Q: What does GGA-PBE give for zavaritskite (BiOF) (P4/nmm)?
A: The unit cell volume (Z = 2) is 90.12 Å³ and the volume per atom is 15.02 Å³.